First-principles data

r2SCAN predicts that YRuGe2 (Immm) has a V_zz(Ru) of -8.33 ×10²¹ V/m², a η_Q(Ru) of 0.10, an absolute value of the nuclear quadrupole coupling constant of ruthenium of 92.7 MHz and a highest Ru NQR frequency of 27.7 MHz.

r2SCAN+U predicts that CuRuO3F (P-1) has a V_zz(Cu) of -13.5 ×10²¹ V/m², a η_Q(Cu) of 0.16, an absolute value of the nuclear quadrupole coupling constant of copper of 71.7 MHz, a highest Cu NQR frequency of 36.0 MHz, a V_zz(Ru) of -5.67 ×10²¹ V/m² and a η_Q(Ru) of 0.95.

r2SCAN gives TmRu3B2 (P6/mmm) a V_zz(Ru) of -6.89 ×10²¹ V/m², a η_Q(Ru) of 0.74, an absolute value of the nuclear quadrupole coupling constant of ruthenium of 76.7 MHz, a highest Ru NQR frequency of 21.2 MHz, a V_zz(B) of -0.18 ×10²¹ V/m² and a η_Q(B) of 0.00.

r2SCAN gives ordered Ba0.5Ca0.5Au (P4/mmm) a V_zz(Ba) of -6.49 ×10²¹ V/m², a η_Q(Ba) of 0.00, an absolute value of the nuclear quadrupole coupling constant of barium of 37.1 MHz, a highest Ba NQR frequency of 18.5 MHz, a V_zz(Ca) of 2.60 ×10²¹ V/m² and a η_Q(Ca) of 0.00.

r2SCAN gives Sr2IrB10 (Pbam) a V_zz(Sr) of 3.74 ×10²¹ V/m², a η_Q(Sr) of 0.08, an absolute value of the nuclear quadrupole coupling constant of strontium of 27.6 MHz and a highest Sr NQR frequency of 4.59 MHz.

r2SCAN+rVV10 predicts that Rb2Pa2PuTe6 (C2/m) has a V_zz(Rb) of -2.76 ×10²¹ V/m², a η_Q(Rb) of 0.13, an absolute value of the nuclear quadrupole coupling constant of rubidium of 8.91 MHz and a highest Rb NQR frequency of 4.47 MHz.

r2SCAN+rVV10 predicts that KCdBr2Cl (P21/m) has a V_zz(Cl) of 10.3 ×10²¹ V/m², a η_Q(Cl) of 0.14, an absolute value of the nuclear quadrupole coupling constant of chlorine of 20.4 MHz and a highest Cl NQR frequency of 10.2 MHz.

r2SCAN+rVV10 gives C18H38FeN14Ni (P-1) a V_zz(Ni) of 2.90 ×10²¹ V/m², a η_Q(Ni) of 0.85, an absolute value of the nuclear quadrupole coupling constant of nickel of 11.4 MHz, a highest Ni NQR frequency of 6.33 MHz, a V_zz(Fe) of 0.42 ×10²¹ V/m² and a η_Q(Fe) of 0.98.

r2SCAN gives Ca2LaSbN (P4/mmm) a V_zz(N) of -2.91 ×10²¹ V/m², a η_Q(N) of 0.00, an absolute value of the nuclear quadrupole coupling constant of nitrogen of 1.44 MHz and a highest N NQR frequency of 1.08 MHz.

r2SCAN predicts that MgPt4Ga2Al (R-3m) has a V_zz(Mg) of -0.06 ×10²¹ V/m², a η_Q(Mg) of 0.00, an absolute value of the nuclear quadrupole coupling constant of magnesium of 0.271 MHz, a highest Mg NQR frequency of 0.081 MHz, a V_zz(Ga) of 7.52 ×10²¹ V/m² and a η_Q(Ga) of 0.00.

r2SCAN gives Zr2ZnSi (P2_1/m) a V_zz(Zn) of 2.88 ×10²¹ V/m², a η_Q(Zn) of 0.20, an absolute value of the nuclear quadrupole coupling constant of zinc of 8.49 MHz, a highest Zn NQR frequency of 2.53 MHz, a V_zz(Si) of -0.64 ×10²¹ V/m² and a η_Q(Si) of 0.65.

r2SCAN gives Ti5Ta2Nb4 (C2/m) a V_zz(Ta) of 6.44 ×10²¹ V/m², a η_Q(Ta) of 0.22, an absolute value of the nuclear quadrupole coupling constant of tantalum of 494 MHz and a highest Ta NQR frequency of 105 MHz.

r2SCAN gives Ba2Au6GaSi2 (R-3m) a V_zz(Ba) of -1.78 ×10²¹ V/m², a η_Q(Ba) of 0.00, an absolute value of the nuclear quadrupole coupling constant of barium of 10.2 MHz, a highest Ba NQR frequency of 5.08 MHz, a V_zz(Ga) of -7.64 ×10²¹ V/m² and a η_Q(Ga) of 0.00.

r2SCAN predicts that KRhHfS3 (P21/m) has a V_zz(Hf) of -5.65 ×10²¹ V/m², a η_Q(Hf) of 0.84, an absolute value of the nuclear quadrupole coupling constant of hafnium of 460 MHz and a highest Hf NQR frequency of 91.1 MHz.

r2SCAN+rVV10 predicts that AgSn2Sb3 (Cc) has a V_zz(Ag) of 3.06 ×10²¹ V/m² and a η_Q(Ag) of 0.71.

r2SCAN predicts that YCu4 (I4/mmm) has a V_zz(Y) of -6.31 ×10²¹ V/m², a η_Q(Y) of 0.00, a V_zz(Cu) of -1.52 ×10²¹ V/m², a η_Q(Cu) of 0.17, an absolute value of the nuclear quadrupole coupling constant of copper of 8.10 MHz and a highest Cu NQR frequency of 4.07 MHz.